Computed values

Calculations on Ce2TiPdAs2O2 (P-4m2) with HSE yield a theoretical smallest valence-to-conduction band separation at the same k-point of 0.64 eV.